Calculated properties

Q: What does HSE06 give for InTl3O6 (space group R3)?
A: The cell volume (hexagonal axes) is 413.1 Å³ and the number of formula units Z is 3.